First-principles data

compound; space group; method; C12 [GPa]; C13 [GPa]; C33 [GPa]; C44 [GPa]; highest spin moment of any atom [μB]; MAE per atom (> 0 for easy axis) [meV per atom]
FeRh2Zn; P4/mmm; GGA-PBEsol; 185.3; 177.6; 277.9; 121.2; 3.163; -0.002